First-principles data

DFT (r2SCAN) gives TiO$_2$ (#224) a shear modulus of elasticity of 41 GPa and an E-modulus of 114 GPa. In the lab, TiO2 (P42/mnm) shows a shear modulus of 111.5 GPa (polycrystal, 298 K, density 4250 kg/m3, read from graph) and a Young's modulus of 273 GPa (density 4200 kg/m3, read from graph).
Boltzmann equation in r2SCAN+U predicts that SnVO$_4$ (#65) has a proportion of κ$_{lat}$ due to intermode phonon tunnelling at 300 K (Boltzmann transport, r²SCAN+U) of 1.93 % and a r2SCAN+U BTE mode-averaged phonon linewidth normalized by frequency at 300 K of 1.69 %.
hybrid DFT (HSE06) gives Co incorporated on the Ru sublattice (Co$_{Ru}$) in Nb$_6$RuAu (#200) (site fraction 1/4) an average DOS within approximately ±0.4 eV of the Fermi level of 0.639 states/eV per atom.
DFT (r2SCAN) predicts that Y$_2$MnGaC (#123) has a maximum spin moment within an atomic sphere of 3.06 μB.
r2SCAN+rVV10 gives Ca$_6$Bi$_2$AsP (#14) a theoretical band gap of 1.3 eV.
DFT (PBEsol) predicts that Ba$_4$Pt (#10) has a bulk modulus K of 12 GPa.
DFT (r2SCAN) predicts that Mg$_8$Au$_3$Bi$_2$ (#65) has a 5d orbital population per Au atom (occupied states) of 9.8, an Au 5d-band center vs. E$_F$ (occupied states) of -5.20 eV, a 6s orbital population per Bi atom (occupied states) of 1.9, a Bi 6s-band center vs. E$_F$ (occupied states) of -11.28 eV, a 6p orbital population per Bi atom (occupied states) of 4.9 and a Bi 6p-band center vs. E$_F$ (occupied states) of -2.66 eV.
DFT (PBEsol) gives ordered Sn$_{0.6}$Ge$_{0.1}$Si$_{0.3}$ (#160) (biaxial ε$_∥$ = -1.5%, (0001) plane) a cell volume per atom of 28 Å³ per atom.
DFT (r2SCAN) gives CaIrZnAl (#12) a ρλ along the worst axis of 50.8 ×10⁻¹⁶ Ω m².
DFT (r2SCAN) predicts that CaCu4Al6 (P-6m2) has a bulk modulus K of 100 GPa.
DFT (r2SCAN) predicts that TiZn (#51) has a minimum Ti–Zn interatomic distance of 2.76 Å.
DFT (r2SCAN) predicts that BaZnGa (#12) has a heat of formation of -0.4 eV atom⁻¹.
r2SCAN+rVV10 predicts that Ag3AsSe4 (P-43m) (remark: has imaginary modes; without LO-TO splitting) has a highest Γ-point phonon frequency of 239 cm-1.
DFT (r2SCAN) predicts that Au$_4$Ga$_2$Sn (#166) has an absorption cross section per unit volume of a small sphere in water from 400 to 700 nm of 11 μm²/μm³ and an absorption cross section per unit volume of a small sphere in water from 700 to 1350 nm of 2.3 μm²/μm³.
DFT (r2SCAN) predicts that Y$_2$NbRh$_5$Zn$_2$ (#127) has a density of states at the Fermi energy of 0.36 per eV per atom.
DFT (r2SCAN) gives Mg3ZnSn2 (Ibam) a single-crystal elastic constant C44 of 12.1 GPa, a single-crystal elastic constant C55 of 16.3 GPa and a single-crystal elastic constant C66 of 23.6 GPa.
DFT (r2SCAN) predicts that VZn2 (I4/mmm) has a max. atomic moment of 1.63 μB, a net magnetization of 0.00 T, an absolute DOS spin polarization at E$_F$ of 0.00 % and an energetic preference for ferromagnetism over the lowest-lying alternative ordering of -145 meV per magnetic atom.
r2SCAN+rVV10 predicts that BaMoO$_4$(112) with a LaMg$_3$(110) overlayer has a minimum distance across the interface d$_{min}$ of 1.94 Å and an interface dipole potential step ΔV of 0.577 eV.
DFT (PBEsol) gives Au$_5$Si$_3$ (#30) a heat of formation of 0.0 eV atom⁻¹.
r2SCAN+rVV10 predicts that HfTeS (#156) has a bulk modulus K of 32 GPa.
MVS gives a neutral Sb vacancy (V$_{Sb}$) in Pd$_7$InSb$_2$ (#139) (30 atoms/cell) an average DOS within approximately ±0.4 eV of the Fermi level of 0.381 states/eV per atom.
r2SCAN+rVV10 predicts that HfSe$_2$ monolayer contacted by Pt(100) (remark: the sheet didn't stay whole) has an unrelaxed separation energy per unit area of 2.146 J/m², an interface distance d of 2.336 Å, a WF of the contact of 5.814 eV and a sheet-induced vacuum level shift of -0.667 eV.
DFT (r2SCAN) predicts that CoPd$_2$Te$_2$ (#72) has a Co rms displacement from equilibrium along a, ⟨u_a²⟩^(1/2), at 298 K of 0.083 Å, a Co rms displacement from equilibrium along b, ⟨u_b²⟩^(1/2), at 298 K of 0.081 Å, a u$_{rms}$,∥c(Co, 298 K) of 0.073 Å, a Pd rms displacement from equilibrium along a, ⟨u_a²⟩^(1/2), at 298 K of 0.094 Å, a Pd rms displacement from equilibrium along b, ⟨u_b²⟩^(1/2), at 298 K of 0.098 Å and a u$_{rms}$,∥c(Pd, 298 K) of 0.102 Å.
hybrid DFT (HSE06) gives ZrVO$_4$ (#88) a theoretical band gap of 2.2 eV.